Compound & Space group & Method & R(450 nm) [%] & R(550 nm) [%] & R(633 nm) [%] & R(650 nm) [%] \\
\hline
Cs$_{3}$Ag$_{2}$CdCl$_{9}$ & P$\bar{3}$m1, no. 164 & r2SCAN+rVV10 & 3 & 2 & 6 & 6 \\
Y2W3Si4 & P21/c & r²SCAN & 46 & 47 & 50 & 50 \\
Ca$_{2}$PdGe$_{3}$ & P6/mmm, no. 191 & r²SCAN & 47 & 44 & 37 & 36 \\
TaVGe & Pnma & r²SCAN & 49 & 49 & 52 & 53 \\
Mn$_{2}$Ir$_{6}$B & Fm$\bar{3}$m, no. 225 & r²SCAN & 58 & 56 & 58 & 59 \\
Zr2NbPt & Ama2 & r²SCAN & 62 & 67 & 68 & 69 \\
Y$_{3}$As$_{2}$P & P$\bar{3}$m1, no. 164 & r²SCAN & 35 & 35 & 36 & 37 \\
Mg2Rh2P & P4/mbm & r²SCAN & 43 & 48 & 49 & 47 \\
BaIrZn$_{2}$ & Cmcm, no. 63 & r²SCAN & 49 & 53 & 55 & 54 \\
Sr$_{4}$SnSi$_{3}$ & Pmm2, no. 25 & r²SCAN & 40 & 43 & 36 & 35 \\
ZrTi$_{2}$Pd$_{3}$ & P4/mmm, no. 123 & r²SCAN & 41 & 53 & 62 & 63 \\
Sc$_{4}$InC$_{2}$Sb & P$\bar{6}$m2, no. 187 & r²SCAN & 41 & 48 & 53 & 54 \\
Ta$_{5}$Sb$_{4}$ & I4/m, no. 87 & r²SCAN & 45 & 48 & 51 & 52 \\
VMoNi$_{6}$ & Pmm2, no. 25 & r²SCAN & 71 & 68 & 66 & 66 \\
Zr$_{5}$Ni & Cm, no. 8 & r²SCAN & 55 & 58 & 60 & 61 \\
Pt$_{4}$SnSb$_{3}$ & Pmm2, no. 25 & r²SCAN & 59 & 66 & 66 & 66 \\